Simulation summary

formula	space group	functional	result
RuSe2	#12	rVV10	volume of the unit cell (Z = 4) 251.7 Å³
SrZn2CdGa	#107	PET-MAD-S 1.6 (machine-learned potential)	volume of the unit cell 217.9 Å³; number of atoms in the cell 10; volume per atom 21.79 Å³
ordered Sn0.875Si0.125	#8	MACE-MPA-0 (machine-learned potential)	volume of the unit cell 533.1 Å³; number of atoms in the cell 16
CuAuIn2	#65	GGA-PBE	volume of the unit cell (24 atoms) 517.8 Å³; volume per atom 21.57 Å³
Co3CuNi4	P2/m	EAM (force field)	volume of the unit cell 88.79 Å³; number of formula units Z 1
Ba2SnSiGe2	Pc	GGA-PBEsol	volume of the unit cell (12 atoms) 342.1 Å³; volume per atom 28.51 Å³
Ba4Zn2N2AsP	#6	MACE-MPA-0+D3(BJ) (machine-learned potential)	volume of the unit cell 247.7 Å³; number of atoms in the cell 10
ordered Ba1.5Sr0.5SnO4	#38	r²SCAN	volume of the unit cell (28 atoms) 450.7 Å³; volume per atom 16.10 Å³
ScAl2B6	#191	r2SCAN+rVV10	volume of the unit cell (9 atoms) 79.92 Å³
SiTe2F5	#12	rVV10	volume of the unit cell 278.2 Å³; number of atoms in the cell 16; volume per atom 17.39 Å³
2H-AlP	-	GFN1-xTB (tight binding)	volume of the unit cell 86.02 Å³; number of atoms in the cell 4
RbZnP	P63/mmc	HSE	volume of the unit cell 159.5 Å³; number of formula units Z 2